Computed values

BeGeAsP [Cc], at 600 K; DFT (r2SCAN); lattice contribution to the thermal conductivity parallel to a 21 W/(m K); phonon thermal conductivity along b 21 W/(m K); c-axis phonon thermal conductivity k$_{ph}$ 22 W/(m K)
wurtzite-stannite copper zinc germanium sulfide [Pmn2$_{1}$, orthorhombic], at 600 K; DFT (r2SCAN); lattice contribution to the thermal conductivity parallel to a 3.9 W/(m K); phonon thermal conductivity along b 3.4 W/(m K); c-axis phonon thermal conductivity k$_{ph}$ 4.0 W/(m K)
CuGa2AsS2 [I-4m2], at 300 K; DFT (r2SCAN); lattice thermal conductivity κ$_{L}$ 10 W/(m K); isotopically pure lattice thermal conductivity 10 W/(m K); lattice thermal conductivity at a grain size of 100 nm 4.5 W/(m K); phononic thermal diffusivity 5.3 mm²/s; C$_{V}$/V 1.89 MJ/(m³ K); heat-capacity-weighted anharmonic linewidth (% of frequency) 1.8
hexagonal delafossite copper scandium oxide, at 300 K; DFT (r2SCAN); lattice thermal conductivity κ$_{L}$ 25 W/(m K); isotopically pure lattice thermal conductivity 25 W/(m K); lattice thermal conductivity at a grain size of 100 nm 13 W/(m K); phononic thermal diffusivity 9.7 mm²/s; C$_{V}$/V 2.56 MJ/(m³ K); heat-capacity-weighted anharmonic linewidth (% of frequency) 1.4
chalcopyrite zinc silicon arsenide, at 600 K; DFT (r2SCAN); lattice contribution to the thermal conductivity parallel to a 10 W/(m K); phonon thermal conductivity along b 10 W/(m K); c-axis phonon thermal conductivity k$_{ph}$ 9.4 W/(m K)
NiPdO$_{3}$ [R$\bar{3}$, rhombohedral], at 300 K; r2SCAN+U; lattice contribution to the thermal conductivity parallel to a 28 W/(m K); phonon thermal conductivity along b 28 W/(m K); c-axis phonon thermal conductivity k$_{ph}$ 20 W/(m K)
SrPo (strontium polonide) [Fm$\bar{3}$m, cubic], at 600 K; r2SCAN+rVV10; lattice thermal conductivity κ$_{L}$ 3.2 W/(m K); isotopically pure lattice thermal conductivity 3.2 W/(m K); lattice thermal conductivity at a grain size of 100 nm 2.4 W/(m K); phononic thermal diffusivity 3.0 mm²/s; C$_{V}$/V 1.04 MJ/(m³ K); heat-capacity-weighted anharmonic linewidth (% of frequency) 3.0
HfRuIrGa [F-43m], at 600 K; DFT (r2SCAN); lattice thermal conductivity κ$_{L}$ 6.6 W/(m K); isotopically pure lattice thermal conductivity 6.7 W/(m K); lattice thermal conductivity at a grain size of 100 nm 5.3 W/(m K); phononic thermal diffusivity 2.5 mm²/s; C$_{V}$/V 2.67 MJ/(m³ K); heat-capacity-weighted anharmonic linewidth (% of frequency) 0.91
Y$_{2}$HfO$_{5}$ [Cmcm, orthorhombic], at 300 K; DFT (r2SCAN); lattice contribution to the thermal conductivity parallel to a 11 W/(m K); phonon thermal conductivity along b 7.3 W/(m K); c-axis phonon thermal conductivity k$_{ph}$ 12 W/(m K)
CaGeSiO5 [C2/c], at 300 K; DFT (r2SCAN); lattice thermal conductivity κ$_{L}$ 7.1 W/(m K); isotopically pure lattice thermal conductivity 7.1 W/(m K); lattice thermal conductivity at a grain size of 100 nm 4.9 W/(m K); phononic thermal diffusivity 2.7 mm²/s; C$_{V}$/V 2.61 MJ/(m³ K); heat-capacity-weighted anharmonic linewidth (% of frequency) 1.7
GeRuS [Pmn2$_{1}$, orthorhombic], at 300 K; DFT (r2SCAN); lattice thermal conductivity κ$_{L}$ 16 W/(m K); isotopically pure lattice thermal conductivity 17 W/(m K); lattice thermal conductivity at a grain size of 100 nm 7.8 W/(m K); phononic thermal diffusivity 6.9 mm²/s; C$_{V}$/V 2.30 MJ/(m³ K); heat-capacity-weighted anharmonic linewidth (% of frequency) 0.48
SeO$_{2}$ (selenium dioxide) [P2$_{1}$2$_{1}$2$_{1}$, orthorhombic], at 300 K; r2SCAN+rVV10; lattice contribution to the thermal conductivity parallel to a 3.0 W/(m K); phonon thermal conductivity along b 1.3 W/(m K); c-axis phonon thermal conductivity k$_{ph}$ 1.8 W/(m K)
BaTiGe$_{2}$O$_{7}$ [C2, monoclinic], at 600 K; DFT (r2SCAN); lattice contribution to the thermal conductivity parallel to a 2.1 W/(m K); phonon thermal conductivity along b 1.4 W/(m K); c-axis phonon thermal conductivity k$_{ph}$ 2.3 W/(m K)
GaAlP2 [P-4m2], at 600 K; DFT (r2SCAN); lattice contribution to the thermal conductivity parallel to a 25 W/(m K); phonon thermal conductivity along b 25 W/(m K); c-axis phonon thermal conductivity k$_{ph}$ 19 W/(m K)
Zn$_{4}$Ta$_{2}$O$_{9}$ [P$\bar{3}$c1, trigonal], at 300 K; DFT (r2SCAN); lattice contribution to the thermal conductivity parallel to a 2.8 W/(m K); phonon thermal conductivity along b 2.8 W/(m K); c-axis phonon thermal conductivity k$_{ph}$ 3.1 W/(m K)
SrVSi$_{2}$O$_{6}$ [C2/c, monoclinic], at 300 K; r2SCAN+U; lattice contribution to the thermal conductivity parallel to a 6.9 W/(m K); phonon thermal conductivity along b 5.1 W/(m K); c-axis phonon thermal conductivity k$_{ph}$ 8.4 W/(m K)